Calculated properties

Pt2GaSn (space group P21/m), (011) surface, ending in Sn over Pt
functional: r2SCAN
work function: 4.66 eV